DFT results

| formula | symmetry | case | theory | result |
|---|---|---|---|---|
| Be8GeSi2As2Se7 | P-4m2 | temperature: 300 | DFT-r2SCAN | c-axis phonon thermal conductivity κph at T = 300 K (Boltzmann transport equation, r²SCAN meta-GGA) 39.70 W/(m K); relative increase in r²SCAN κ_lat at T = 300 K on removing phonon-isotope scattering 57.4 % |
| Cs6InSb3 | P21/m | temperature: 300 | r2SCAN+rVV10 | c-axis phonon thermal conductivity κph at T = 300 K (Boltzmann transport equation, r²SCAN meta-GGA) 0.30 W/(m K) |